Calculated properties

Sc2C3O9 in R32 by r2SCAN meta-GGA → unit-cell volume (hexagonal axes) 505.7 Å³, number of formula units Z 3
Mg3SiSe4Cl2 in Pnma by r2SCAN meta-GGA → unit-cell volume 922.0 Å³, number of atoms in the cell 40
Sr2BC5 in C2 by r2SCAN+rVV10 → unit-cell volume (Z = 4) 521.3 Å³
Cu3Mn3GeAs2 in P4/nmm by r2SCAN meta-GGA → unit-cell volume 266.8 Å³, number of atoms in the cell 18, volume per atom 14.82 Å³
KZn4(BO3)3 in P2/c by rVV10 → unit-cell volume 438.6 Å³, number of formula units Z 2
Ba2SrCa in Pmmm by r2SCAN meta-GGA → unit-cell volume 231.1 Å³, number of formula units Z 1
CoPd in R-3m by MEAM (force field) → unit-cell volume (hexagonal axes, Z = 3) 78.96 Å³, volume per atom 13.16 Å³
Fe2CaP2 in I4/mmm by DFT (PBEsol) → unit-cell volume (Z = 2) 138.4 Å³
C13H11Br2N2Sb in Cm by PET-MAD-S 1.6 (machine-learned potential) → unit-cell volume (Z = 2) 765.1 Å³
rock-salt SnTe by r2SCAN meta-GGA → unit-cell volume 258.8 Å³, number of formula units Z 4
AlCdCuSc in F-43m by DFT-LDA → unit-cell volume 257.7 Å³, number of atoms in the cell 16
C6H12Se2 in P-1 by rVV10 → unit-cell volume 411.6 Å³, number of atoms in the cell 40
ZrNiAl2 in Cmcm by r2SCAN+rVV10 → unit-cell volume (16 atoms) 248.6 Å³, volume per atom 15.54 Å³
Nb2Ti in I4/mmm by N12 → unit-cell volume 103.7 Å³, number of atoms in the cell 6
rock-salt MgS in Fm-3m by PET-OMat-S (machine-learned potential) → unit-cell volume (Z = 4) 142.8 Å³
Mo2NbSe2Te4 in P3m1 by r2SCAN+rVV10 → unit-cell volume 226.6 Å³, number of formula units Z 1
IrAl2 in P4/mmm by DFT (PBEsol) → unit-cell volume 50.53 Å³, number of formula units Z 1
GaIn2Te2Se in Immm by DFT-LDA → unit-cell volume (12 atoms) 308.9 Å³
NbTe2 in P-6m2 by r2SCAN+D3(BJ) → unit-cell volume (12 atoms) 319.5 Å³
MnNiMg4Li2O8 in C2/m by r2SCAN+rVV10 → unit-cell volume (32 atoms) 277.1 Å³
FeSi-type RuSi in P213 by DFT-LDA → unit-cell volume (Z = 4) 102.2 Å³
InGaAg2O4 in P-3m1 by PET-MAD-S 1.6 (machine-learned potential) → unit-cell volume 106.6 Å³, number of formula units Z 1
NiPtGe2 in Pmn21 by PET-OMat-S (machine-learned potential) → unit-cell volume (Z = 2) 123.8 Å³
RbNaSO4 in I-4 by r2SCAN+rVV10 → unit-cell volume 236.0 Å³, number of atoms in the cell 14
CsHg4Bi3 in P4/mmm by PET-OMat-S (machine-learned potential) → unit-cell volume (8 atoms) 278.6 Å³, volume per atom 34.82 Å³
Zr2Mn2YLi3N6 in Cm by r2SCAN meta-GGA → unit-cell volume 319.8 Å³, number of formula units Z 2
IrScSeS2 in Pnma by r2SCAN meta-GGA → unit-cell volume (Z = 4) 354.8 Å³
IrCoSb2P2 in Pc by DFT (PBEsol) → unit-cell volume (12 atoms) 206.7 Å³
TiSnS2Se2 in P3m1 by r2SCAN+rVV10 → unit-cell volume (12 atoms) 275.6 Å³, volume per atom 22.96 Å³
Bi2Sb4Se2Te7 in C2/m by PBE+D3(BJ) → unit-cell volume (30 atoms) 925.0 Å³
ZnCdSe2 in Cm by DFT (PBEsol) → unit-cell volume 403.3 Å³, number of atoms in the cell 16
TaBiS2 in P-3m1 by r2SCAN+rVV10 → unit-cell volume (8 atoms) 175.8 Å³